Calculated properties

SiTe$_2$ (0001) grown on NaH (100), fit 2 by r2SCAN+rVV10 -> minimum atom–atom distance between film and substrate 3.31 angstrom, dipole-induced potential shift at the interface 0.700 eV